Simulation summary

Ba2BiNbO6 [C2/m] was studied in DFT (r2SCAN), where its unit-cell volume (20 atoms) equals 315.4 Å³.

Within DFT-LDA, YbAgGe [P-62m] is found to have a unit cell volume of 172.1 Å³ and a number of atoms in the cell of 9.

Within r²SCAN+SOC, Ca2LaIr [Pnma] is found to have a unit-cell volume of 491.4 Å³ and a number of atoms in the cell of 16.

Within DFT (r2SCAN), Mg2CdHg4Te7 [R3m] is found to have a cell volume V (hexagonal axes) of 1469 Å³, a number of atoms in the cell of 42 and a volume per atom of 34.99 Å³.

ScTlTe3 [Cmc21] was studied in r²SCAN+rVV10, where its conventional cell volume (Z = 4) equals 665.6 Å³.

Heusler FeCo2In [Fm-3m] was studied in DFT (PBE), where its cell volume (Z = 4) equals 213.5 Å³ and its volume per atom equals 13.34 Å³.

Within HSE12s, AuIn2 [P63/mmc] is found to have a volume of the unit cell (Z = 2) of 138.5 Å³.

Within hybrid DFT (HSE06), CaGeF6 [R-3] is found to have a unit cell volume (hexagonal axes) of 388.6 Å³, a number of formula units Z of 3 and a volume per atom of 16.19 Å³.

Within DFT (r2SCAN), ScIr2 [Cmmm] is found to have a volume of the unit cell (Z = 4) of 187.7 Å³.

B4N3P [Amm2] was studied in rVV10, where its unit cell volume equals 344.1 Å³ and its number of atoms in the cell equals 32.

Within HSE06+D3(BJ), copper(II) sulfide (CuS) [Pmmn] is found to have a unit cell volume (4 atoms) of 62.61 Å³.

Within DFT (PBEsol), NbTiWSi6 [P2] is found to have a conventional cell volume of 124.2 Å³ and a number of formula units Z of 1.

Within DFT (PBEsol), Y2Ge [P-62m] is found to have a cell volume (Z = 3) of 222.1 Å³.

NbSn3 [P42/mnm] was studied in DFT (PBEsol), where its conventional cell volume equals 400.2 Å³, its number of formula units Z equals 4 and its volume per atom equals 25.01 Å³.

Ru2IrO5 [C2/m] was studied in DFT (r2SCAN), where its unit cell volume equals 1056 Å³, its number of atoms in the cell equals 96 and its volume per atom equals 11.00 Å³.

CuCd2GaTe4 [I-42m] was studied in optB88-vdW, where its cell volume equals 509.9 Å³ and its number of formula units Z equals 2.

ThBi [Pm-3m] was studied in DFT (PBE), where its unit cell volume (Z = 1) equals 61.32 Å³.

Within DFT (PBEsol), orthorhombic stannous fluoride is found to have a conventional cell volume of 210.3 Å³ and a number of formula units Z of 4.

Within mBEEF, MoCo5 [P-62m] (remark: doubtful) is found to have a unit cell volume (6 atoms) of 66.91 Å³ and a volume per atom of 11.15 Å³.

Within r²SCAN+rVV10, GaVO2(OH)2 [C2/m] is found to have a conventional cell volume of 142.4 Å³, a number of formula units Z of 2 and a volume per atom of 8.900 Å³.

RuWO5 [Pnna] was studied in r²SCAN+rVV10, where its unit cell volume equals 307.4 Å³ and its number of atoms in the cell equals 28.

Within MACE-MPA-0 (machine-learned potential), ScNbS4 [C2/m] is found to have a volume of the unit cell (Z = 4) of 592.8 Å³.

L12 LaSn3 [Pm-3m] was studied in DFT-LDA, where its unit-cell volume equals 103.7 Å³, its number of atoms in the cell equals 4 and its volume per atom equals 25.93 Å³.

Within r²SCAN+rVV10, Hg2SnBr6 [P-1] is found to have a volume of the unit cell of 291.3 Å³ and a number of formula units Z of 1.